Computed values

Formula	Space group	Method	Result
cubic PrH2	-	BLYP	volume of the conventional unit cell 178.3 Å³; number of atoms in the cell 12
Al3In5N8	Cm	PBE	unit cell volume 441.7 Å³; number of formula units Z 2; volume per atom 13.80 Å³
wurtzite InN	-	PBEsol	conventional cell volume (4 atoms) 61.99 Å³
MnCrV3	Cmcm, No. 63	r2SCAN	unit cell volume 242.4 Å³; number of atoms in the cell 20; volume per atom 12.12 Å³
AgY3Mg3Si2	P-62m, No. 189	PET-OMat-S (machine-learned potential)	volume of the conventional unit cell (9 atoms) 197.9 Å³; volume per atom 21.99 Å³
SnCdP2	R3m, No. 160	MACE-MPA-0 (machine-learned potential)	volume of the conventional unit cell (hexagonal axes, 12 atoms) 318.0 Å³; volume per atom 26.50 Å³
PdAsSe	Pca21, No. 29	r2SCAN	volume of the unit cell (Z = 4) 231.8 Å³; volume per atom 19.32 Å³
In8Au2Pt3	Cmmm, No. 65	r2SCAN	unit cell volume 556.1 Å³; number of formula units Z 2
HgCd2S3	Cc	r²SCAN+rVV10	volume of the conventional unit cell (24 atoms) 605.3 Å³; volume per atom 25.22 Å³
AuMgGe	F-43m, No. 216	PBE	volume of the conventional unit cell 246.7 Å³; number of formula units Z 4; volume per atom 20.56 Å³
In2CuLiTe2Se2	Fmm2, No. 42	PBEsol	unit-cell volume (32 atoms) 884.3 Å³
HgS	P3221, No. 154	PBE+D3(BJ)	cell volume 140.6 Å³; number of atoms in the cell 6
Fe3Mn8H22	P-43m, No. 215	r2SCAN	volume of the conventional unit cell (33 atoms) 236.6 Å³
spinel Co2ZnO4	-	r²SCAN+rVV10	unit cell volume 520.2 Å³; number of formula units Z 8
Ni2RuMgC	P4/mmm, No. 123	PBEsol	unit-cell volume (Z = 1) 57.04 Å³
In2CsAsS2	P-4m2, No. 115	r²SCAN+rVV10	conventional cell volume (Z = 1) 174.1 Å³